{"compound": "FePO4", "space_group": "Cmcm", "method": "derived from the RPA on the spins' coupling (on r2SCAN+U's orbitals)", "lead of the best antiparallel order over parallel spins by the RPA [meV per magnetic atom]": 12}